First-principles data

CrSbO<sub>3</sub> (space group R-3) (double counting: following, kelvin: 600) was studied in PBEsol+DMFT at 600 K, where its relative DMFT spectral weight of the magnetic ions at the poorer gap edge (taken as 0 for no gap or a gap set by a wide band) equals 70 % and its DMFT average long-lived local moment per Cr atom equals 2.9 μ_B.
BCoMn3Y (space group P6/mmm) (double counting: fixed, kelvin: 600) was studied in PBEsol+DMFT at 600 K with a fixed double counting, where its relative DMFT spectral weight of the magnetic ions at the poorer gap edge (taken as 0 for no gap or a gap set by a wide band) equals 0.0 %.
Within PBEsol+DMFT at 600 K with U = 9 eV and J = 0.96 eV, CaVO<sub>3</sub> (space group Imma) (u: 9.0, j: 0.96, double counting: following, kelvin: 600) is found to have a relative DMFT spectral weight of the magnetic ions at the poorer gap edge (taken as 0 for no gap or a gap set by a wide band) of 0.0 %.
YTa4Fe8 (space group P6/mmm) (double counting: fixed, kelvin: 600) was studied in PBEsol+DMFT at 600 K with a fixed double counting, where its relative DMFT spectral weight of the magnetic ions at the poorer gap edge (taken as 0 for no gap or a gap set by a wide band) equals 0.0 %.
Within PBEsol+DMFT at 600 K with a fixed double counting, Mn<sub>5</sub>C<sub>2</sub> (space group C2/c) (double counting: fixed, kelvin: 600) is found to have a relative DMFT spectral weight of the magnetic ions at the poorer gap edge (taken as 0 for no gap or a gap set by a wide band) of 0.0 %.
YMnI (space group P-3m1) (double counting: following, kelvin: 600) was studied in PBEsol+DMFT at 600 K, where its relative DMFT spectral weight of the magnetic ions at the poorer gap edge (taken as 0 for no gap or a gap set by a wide band) equals 0.0 %.
Within PBEsol+DMFT at 600 K, Pb2TiTcO6 (space group Amm2) (double counting: following, kelvin: 600) is found to have a relative DMFT spectral weight of the magnetic ions at the poorer gap edge (taken as 0 for no gap or a gap set by a wide band) of 67 %.
Sr3RuN3 (space group P63/m) (double counting: fixed, kelvin: 600) was studied in PBEsol+DMFT at 600 K with a fixed double counting, where its relative DMFT spectral weight of the magnetic ions at the poorer gap edge (taken as 0 for no gap or a gap set by a wide band) equals 0.0 %.
Within PBEsol+DMFT at 600 K with a fixed double counting, Co<sub>3</sub>Rh<sub>4</sub>Ga (space group Im-3m) (double counting: fixed, kelvin: 600) is found to have a relative DMFT spectral weight of the magnetic ions at the poorer gap edge (taken as 0 for no gap or a gap set by a wide band) of 0.0 % and a DMFT average long-lived local moment per Co atom of 1.7 μ_B.
Within PBEsol+DMFT at 600 K with a fixed double counting, Li<sub>5</sub>Mn<sub>3</sub>P<sub>4</sub> (space group P-42m) (double counting: fixed, kelvin: 600) is found to have a relative DMFT spectral weight of the magnetic ions at the poorer gap edge (taken as 0 for no gap or a gap set by a wide band) of 0.0 %.
L21 Co<sub>2</sub>NbSn was studied in PBEsol+DMFT at 600 K with a fixed double counting, where its relative DMFT spectral weight of the magnetic ions at the poorer gap edge (taken as 0 for no gap or a gap set by a wide band) equals 0.0 % and its DMFT average long-lived local moment per Co atom equals 0.6 μ_B.
Within PBEsol+DMFT at 600 K with a fixed double counting, LuCo4Au (space group F-43m) (double counting: fixed, kelvin: 600) is found to have a relative DMFT spectral weight of the magnetic ions at the poorer gap edge (taken as 0 for no gap or a gap set by a wide band) of 0.0 % and a DMFT average long-lived local moment per Co atom of 0.8 μ_B.
Within PBEsol+DMFT at 600 K with a fixed double counting, CaCo<sub>12</sub>B<sub>6</sub> (space group R-3m) (double counting: fixed, kelvin: 600) is found to have a relative DMFT spectral weight of the magnetic ions at the poorer gap edge (taken as 0 for no gap or a gap set by a wide band) of 0.0 %.
NH<sub>4</sub>VCl<sub>3</sub> (space group Cmcm) (double counting: following, kelvin: 600) was studied in PBEsol+DMFT at 600 K, where its relative DMFT spectral weight of the magnetic ions at the poorer gap edge (taken as 0 for no gap or a gap set by a wide band) equals 85 %.
Ba<sub>2</sub>MnTcO<sub>6</sub> (space group P-3m1) (double counting: following, kelvin: 600) was studied in PBEsol+DMFT at 600 K, where its relative DMFT spectral weight of the magnetic ions at the poorer gap edge (taken as 0 for no gap or a gap set by a wide band) equals 56 %.
L12 MnNi<sub>3</sub> (double counting: fixed, kelvin: 600) was studied in PBEsol+DMFT at 600 K with a fixed double counting, where its relative DMFT spectral weight of the magnetic ions at the poorer gap edge (taken as 0 for no gap or a gap set by a wide band) equals 0.0 %.